First-principles data

With r2SCAN+rVV10 with HSE06 band edges, we obtain for the BaSiO₃ (001) [P2₁2₁2₁]/ZnTe (110) [F4̄3m] heterojunction a valence-band edge of BaSiO₃ above that of ZnTe of -2.74 eV and a conduction-band edge of BaSiO₃ above that of ZnTe of 1.69 eV.
Calculations on Immm RbO(011) on P42/mnm ZnF2(100) with r2SCAN+rVV10 with HSE06 band edges yield a valence-band edge of RbO above that of ZnF₂ of 5.02 eV and a conduction-band edge of RbO above that of ZnF₂ of 2.37 eV.